First-principles data

Task: estimate the WC result for U₂W in I4/mmm.
Answer: density of states within about 0.2 eV of the Fermi energy 2.283 states/eV per atom and mean magnitude of the group velocity on the Fermi surface 2.218 10⁵ m/s

Q: What does r2SCAN give for IrSn₂(331) in Fm3̄m?
A: The surface energy per unit area is 1.0 J m-2.